{"formula": "PbSrTi2O6", "sg": "Amm2", "xc": "DFT-PBE", "cell volume (Z = 2) [Å³]": 254.9}
{"formula": "ZrSiO4", "sg": "I41/amd", "xc": "DFT-HSE06", "volume of the unit cell (24 atoms) [Å³]": 261.4, "volume per atom [Å³]": 10.89}